Calculated properties

With PBEsol+DMFT, we obtain for LaNiO2 in P4/mmm (+0.8% uniaxial strain along [001]) a γ of 27.956 mJ/(mol K²).